First-principles data

Compound	Space group	Theory	Result
LiYSiO4	P2_1/c, no. 14	HSE06	unit cell volume (28 atoms) 331.0 Å³; volume per atom 11.82 Å³
CrN	P-6m2	PBEsol	volume of the unit cell (2 atoms) 15.61 Å³
Ti2GaN	R-3m, no. 166	r2SCAN+rVV10	cell volume (hexagonal axes, 12 atoms) 153.9 Å³
NaVW2O8	P2, no. 3	r2SCAN+U	volume of the unit cell (Z = 1) 136.8 Å³
MgHfN2	P3m1, no. 156	r2SCAN	unit cell volume (Z = 1) 49.69 Å³
HfW2N4	Pbcm, no. 57	r2SCAN	conventional cell volume (28 atoms) 314.7 Å³
C2N2Se3	Pnma, no. 62	r2SCAN+D4	unit cell volume (28 atoms) 595.0 Å³
CdPbSSe	R3m, no. 160	PBEsol	volume of the unit cell (hexagonal axes, 12 atoms) 286.6 Å³
YHBrI	P63mc	LDA	conventional cell volume 180.7 Å³; number of atoms in the cell 8
Mg3Cd2BeSe6	P3m1, no. 156	r2SCAN	cell volume (12 atoms) 307.6 Å³
nitratine (NaNO3)	R-3c	PBEsol	conventional cell volume (hexagonal axes, Z = 6) 374.1 Å³
Ca2CuPt3	R-3m, no. 166	PBEsol	unit cell volume (hexagonal axes) 318.2 Å³; number of formula units Z 3; volume per atom 17.68 Å³
CaSn3As4	Pm-3m, no. 221	r2SCAN+rVV10	cell volume V (8 atoms) 190.6 Å³
Sr2AsI	R-3m, no. 166	r2SCAN	conventional cell volume (hexagonal axes) 434.2 Å³; number of formula units Z 3
Co	Im-3m	LAK	unit cell volume (2 atoms) 23.36 Å³; volume per atom 11.68 Å³
nickel	-	PBEsol	unit-cell volume 41.69 Å³; number of atoms in the cell 4
full-Heusler Co2HfSi	-	r2SCAN	cell volume (Z = 4) 207.4 Å³
Nb2CP2	C2/m, no. 12	vdW-DF3-opt2	unit cell volume 138.9 Å³; number of formula units Z 2; volume per atom 13.89 Å³
KBeP	P-6m2	PBEsol	cell volume 61.10 Å³; number of formula units Z 1
Mg2Si2PSb3	C2, no. 5	HSEsol	conventional cell volume 429.8 Å³; number of formula units Z 2
Ga5AlSb4As2	Cm	LDA	unit cell volume (Z = 2) 628.2 Å³
Hg6SiSe8	P-42m, no. 111	r2SCAN+rVV10	volume of the unit cell 422.6 Å³; number of atoms in the cell 15
ordered Ta0.5Nb0.5Ru3	P4/mmm, no. 123	PET-MAD-S 1.6 (machine-learned potential)	cell volume (8 atoms) 116.4 Å³
ZrAsTe	Immm, no. 71	r2SCAN	unit cell volume 289.7 Å³; number of atoms in the cell 12; volume per atom 24.14 Å³